YIn5N6 [P3m1] was studied in r2SCAN meta-GGA, where its conventional cell volume (Z = 1) equals 186.8 Å³.
Within optB88-vdW, zirconium monotelluride [P4/nmm, #129] is found to have a conventional cell volume (4 atoms) of 105.7 Å³.
Ta3Ga [Pm-3n, #223] was studied in MACE-MPA-0 (machine-learned potential), where its conventional cell volume (8 atoms) equals 133.7 Å³.
Within PET-MAD-S 1.6 (machine-learned potential), Al2SiS [I-42d, #122] is found to have a unit-cell volume of 345.3 Å³ and a number of atoms in the cell of 16.
HfZr2GeO8 [P-4m2, #115] was studied in MACE-MPA-0 (machine-learned potential), where its unit-cell volume equals 136.3 Å³ and its number of formula units Z equals 1.
molybdenum trioxide [P21/c, #14] was studied in r2SCAN+rVV10, where its unit cell volume equals 206.6 Å³, its number of atoms in the cell equals 16 and its volume per atom equals 12.91 Å³.
Within r2SCAN meta-GGA, Sn3W2O9 [P213, #198] is found to have a cell volume V (56 atoms) of 1191 Å³.
ordered PbS0.75Te0.25 [C2/m, #12] was studied in r2SCAN meta-GGA, where its volume of the unit cell equals 456.6 Å³, its number of atoms in the cell equals 16 and its volume per atom equals 28.54 Å³.
Within r2SCAN meta-GGA, Hf5Si [R32, #155] is found to have a cell volume (hexagonal axes, 18 atoms) of 370.0 Å³.
SrLuAgTe3 [P21/m] was studied in r2SCAN+rVV10, where its conventional cell volume (12 atoms) equals 366.0 Å³ and its volume per atom equals 30.50 Å³.
Within DFT (PBEsol), MgNdPtGe2 [I-4m2, #119] is found to have a unit cell volume of 190.0 Å³ and a number of atoms in the cell of 10.
Within r2SCAN meta-GGA, In4Al2As3P3 [P3m1] is found to have a unit-cell volume (12 atoms) of 302.4 Å³ and a volume per atom of 25.20 Å³.
Na3Sc2IrO6 [C2/m] was studied in r2SCAN meta-GGA, where its unit cell volume (24 atoms) equals 270.5 Å³.
CoNiCuAl [F-43m, #216] was studied in RPBE (remark: not the ground state), where its unit cell volume equals 193.7 Å³, its number of atoms in the cell equals 16 and its volume per atom equals 12.10 Å³.
Within r2SCAN+rVV10, Mg2HgZn5S8 [P3m1, #156] is found to have a volume of the conventional unit cell of 333.1 Å³, a number of formula units Z of 1 and a volume per atom of 20.82 Å³.
Within optB88-vdW, HfTaW4 [Cmmm] is found to have a cell volume V of 204.9 Å³, a number of formula units Z of 2 and a volume per atom of 17.08 Å³.
Within r2SCAN meta-GGA, Ca2InIO6 [R3, #146] is found to have a unit cell volume (hexagonal axes) of 461.8 Å³ and a number of formula units Z of 3.
Within r2SCAN+D3, RhAs3 [Im-3] is found to have a conventional cell volume of 605.1 Å³, a number of formula units Z of 8 and a volume per atom of 18.91 Å³.
Within r2SCAN meta-GGA, NiPd3O8 [R-3m, #166] is found to have a unit-cell volume (hexagonal axes) of 441.7 Å³ and a number of atoms in the cell of 36.
KBa4Sb3O [I4/mcm, #140] was studied in r2SCAN meta-GGA, where its volume of the conventional unit cell (36 atoms) equals 1323 Å³.
Within r2SCAN+rVV10, Cu3PTe4 [I-42m, #121] is found to have a volume of the unit cell (16 atoms) of 403.4 Å³.
MnFe2Co2 [Fmmm] was studied in DFT (PBE), where its unit cell volume equals 224.3 Å³ and its number of atoms in the cell equals 20.
ordered Mg0.75Zn0.25Te [P-43m, #215] was studied in r2SCAN meta-GGA, where its unit cell volume equals 259.5 Å³ and its number of atoms in the cell equals 8.
Within r2SCAN meta-GGA, ScTaN2 [P63/mmc, #194] is found to have a volume of the conventional unit cell of 85.76 Å³ and a number of atoms in the cell of 8.